DFT results

Crystal	Symmetry	Functional	Result
cubic Zr$_3$AlB	Pm$\bar{3}$m	PET-OMat-S (machine-learned potential)	unit cell volume (5 atoms) 98.20 Å³; volume per atom 19.64 Å³
monoclinic LaAl$_3$Te$_6$	Cc	r2SCAN+rVV10	unit cell volume 1445 Å³; number of atoms in the cell 40; volume per atom 36.12 Å³
tetragonal CuAl$_2$SbSe$_2$	I$\bar{4}$m2	r²SCAN	unit cell volume 289.7 Å³; number of formula units Z 2
rhombohedral Zr$_4$Cu$_3$AuAlGa$_3$	R3m	r2SCAN+SOC	unit cell volume (hexagonal axes) 664.0 Å³; number of atoms in the cell 36